First-principles data

Crystal	Space group	System	Functional	Remark	Result
YAlSi2	#164	-	DFT (r2SCAN)	-	bulk modulus 84 GPa
TiFe4Cu	#216	-	r2SCAN with spin–orbit coupling	-	spin magnetisation 1.28 T
CoNi2Si6	P-3m1	-	PET-OMat-S (machine-learned potential)	-	volume 13 Å³/atom
Ir5Ru7	#156	-	DFT-PBEsol	-	formation energy 0.0 eV/atom
CaBi2O4	Imma	-	HSE06 with spin–orbit coupling	-	undoped Seebeck coefficient (900 K) -136 μV/K
GaSi3	P-3m1	no spin	DFT (r2SCAN)	-	density 3.20 g/cm³; cohesive energy 4.18 eV/atom; states at Fermi level 0.074 per eV per atom
congolite (Fe-Cl boracite)	-	at 600 K	r2SCAN+U	-	cubic forces at classical thermal displacements percent of harmonic 15; four phonon percent of heat carrying phonons scattering 7; tunnelling percent of conductivity 21
Rb2GeH2	#2	wavelength: 555, thickness: 200	DFT (r2SCAN)	-	redness a* -1; yellowness b* -1; chroma C* 1; share of sunlight that a flat surface absorbs 73 %; width of the hyperbolic range of photon energy 0.20 eV
CsCdBiBr6	P312	-	DFT (LDA)	-	mean electron effective mass 0.90 m_e
NbNi2Te3	#11	-	r2SCAN+rVV10	-	bulk modulus 38 GPa
Sr2Pd4Sn3Sb	#115	Mössbauer hyperfine parameters of 121Sb	DFT (r2SCAN)	-	isomer shift against InSb (Sb) 0.19 mm/s; quadrupole coupling (Sb) 7.96 mm/s; field gradient Vzz (Sb) -18.1 ×10²¹ V/m²; field gradient's asymmetry (Sb) 0.00
Ti3Sb	#221	-	DFT (r2SCAN)	-	formation energy -0.4 eV/atom
Y3As2	R-3m	-	DFT-PBEsol	without LO-TO splitting	highest zone-center phonon frequency 212 cm-1
Na2AgSnCl6	#146	-	r2SCAN+rVV10	-	formation energy -1.4 eV/atom
Pt3Sn2	#63	-	DFT (r2SCAN)	-	mean Bader charge (Pt) -0.68 e; mean Bader charge (Sn) 1.02 e
Ba3Dy4O9	#155	-	DFT (r2SCAN)	-	highest mode slope 8.0 cm-1/GPa; highest mode Gruneisen parameter 1.34; least Gruneisen parameter of modes from 50 cm-1 0.44; bulk modulus 113 GPa